Simulation summary

monoclinic gallium oxide, substitutional nitrogen impurity at the oxygen site paired with the gallium vacancy by hybrid DFT (HSE06) (remark: N_O–v_Ga(+1) can rearrange into a lower defect; N_O–v_Ga can rearrange into a lower defect) → metastable (+/2+) double donor level above the valence band 1.70 eV, metastable (+/2+) double donor level below the conduction band 2.49 eV, metastable (0/+) donor level above the valence band 3.35 eV, metastable donor ionization energy (0/+) 0.84 eV
polar orthorhombic hafnium oxide [Pca21], substitutional magnesium impurity at the hafnium site paired with a substitutional strontium impurity at the hafnium site by hybrid DFT (HSE06) (remark: the host may rearrange around Mg_Hf–Sr_Hf(0)) → metastable acceptor ionization energy (−/0) 1.79 eV, metastable (−/0) acceptor level below the conduction band 4.29 eV
monoclinic ZrO2 [P21/c], Cl on O's site next to a vacancy of O by hybrid DFT (HSE06) (remark: Cl_O–v_O(+5) may not be converged) → metastable (4+/5+) transition level above the valence band 0.45 eV, metastable (4+/5+) transition level below the conduction band 4.76 eV